Computed values

Task: estimate the r2SCAN result for matlockite-type yttrium oxide chloride.
Answer: unit cell volume 101.5 Å³ and number of formula units Z 2